First-principles data

Compound  Symmetry  Theory  Density of states at the Fermi energy [per eV per atom]
PuFe$_2$Si$_2$  C2/m  r2SCAN  0.82
Ta$_2$MnFeIr$_2$Zn$_2$  P-4m2  r2SCAN  0.53
Ru$_7$B$_3$  P6$_3$mc  r2SCAN  0.81
La$_3$Mg$_2$Ge$_4$  C2/m  r2SCAN  0.28
Zr9Mo4Fe  P63/mmc  r2SCAN  0.94
La$_6$Zn$_5$Ge  Cmmm  r2SCAN  0.93
Zr$_3$NiGe$_2$  Pnma  r2SCAN  0.56
Ca$_5$Sb$_4$  Cmce  r²SCAN+rVV10  0.054
La$_2$TiRh$_3$As$_4$  P-4m2  r2SCAN  0.28
ZrNi5P  P4/mmm  r2SCAN  0.50
LaRuIn  C2/m  r2SCAN  0.63
HfTaMnFe  P4mm  r2SCAN  0.25